| Compound | Symmetry | Theory | Result |
|---|---|---|---|
| ZrV3S5Te3 | #156 | PBEsol+DMFT | largest long-lived d-shell local moment in the paramagnetic state 0.665 μB; largest unscreened (instantaneous) d-shell local moment 1.941 μB; quasiparticle mass enhancement factor m*/m_b 1.556 |
| InAs0.375P0.625/Zn0.125Cd0.6875Mg0.1875Se on GaSb(110) | - | HSE06+SOC | E_v(InAs0.375P0.625) - E_v(Zn0.125Cd0.6875Mg0.1875Se) 0.764 eV; computed band gap E_g of InAs0.375P0.625 0.579 eV; computed band gap E_g of Zn0.125Cd0.6875Mg0.1875Se 1.70 eV |